Simulation summary

[HSE06 hybrid DFT] Sr2AgAuO4 (C2/m), (201) surface, ending in O over Sr2AgAuO2, from the bulk band edges: VBM depth below vacuum = 4.87 eV